First-principles data

With HSE06+D3, we obtain for GaGeTe [R-3m] a volume of the conventional unit cell (hexagonal axes) of 476.8 Å³, a number of atoms in the cell of 18 and a volume per atom of 26.49 Å³.
Calculations on HfTi5Si6 [Pmmm, no. 47] with GGA-PBEsol yield a unit cell volume (Z = 1) of 176.1 Å³.